First-principles data

Within HSE06+D3(BJ), Sn substituting for Al (site 2 of 4) in Al4Te2SeS [P3m1] (1 in 16) (remark: doubtful: the moment doesn't fit the electron count, so bands are partly filled on this k-mesh) is found to have a theoretical largest gap near EF of 1.182 eV, a theoretical gap between the highest occupied and lowest unoccupied levels of 0.000 eV, a total spin moment ms of the cell of 0.500 Bohr magnetons and a largest on-site spin moment of 0.016 Bohr magnetons.
Within PBE+D3(BJ), an As-on-S substitution (As_{S}) in ordered InSe₀.₅S₀.₅ [R3m, #160] (substitution level 1/7) is found to have a theoretical largest gap near EF of 0.201 eV and a theoretical gap between the highest occupied and lowest unoccupied levels of 0.000 eV.